Formula & Space group & Functional & Result \\
\hline
CoV3(PO4)6 & P1 & r2SCAN+U & energy above hull 38 meV/atom; density 3.04 g/cm³ \\
AlYSe₃ & Pm & r2SCAN+rVV10 & energy above hull 30 meV/atom; cohesive energy 4.80 eV/atom; density 4.27 g/cm³ \\
MnMgLi₂F₆ & R3 & r2SCAN+U & energy above hull 19 meV/atom; density 3.29 g/cm³ \\
InCu₂KCl₈ & P1̄ & r2SCAN+rVV10 & energy above hull 53 meV/atom; cohesive energy 3.10 eV/atom; density 2.92 g/cm³ \\
UKRb₂Te₄ & P2/m & r2SCAN+rVV10 & energy above hull 57 meV/atom; cohesive energy 3.44 eV/atom; density 4.92 g/cm³; formation energy with spin-orbit coupling -1.130 eV/atom \\
C₁₂H₁₅ClN₂OS & P1̄ & r2SCAN+rVV10 & energy above hull 232 meV/atom; cohesive energy 4.63 eV/atom; density 1.42 g/cm³ \\
OsAg₃Cl₂F₆ & C2/m & r2SCAN meta-GGA & energy above hull 4 meV/atom; cohesive energy 3.50 eV/atom; density 5.44 g/cm³; formation energy with spin-orbit coupling -1.447 eV/atom \\
MnNi₃Y₄O₁₂ & P1̄ & r2SCAN+U & energy above hull 0.0 meV/atom; density 6.03 g/cm³ \\
ZnBeSe2 & P-4m2 & r2SCAN meta-GGA & energy above hull 27 meV/atom; cohesive energy 3.45 eV/atom; density 4.85 g/cm³ \\
CrAgBr₄ & P2/m & r2SCAN+U+rVV10 & energy above hull 54 meV/atom; density 5.04 g/cm³ \\
LiCuV4O12 & C2 & r2SCAN meta-GGA & energy above hull 47 meV/atom; cohesive energy 5.44 eV/atom; density 3.33 g/cm³ \\
Rb3PbCr2Cl9 & C2 & r2SCAN+U+rVV10 & energy above hull 34 meV/atom; density 3.53 g/cm³; formation energy with spin-orbit coupling -1.702 eV/atom \\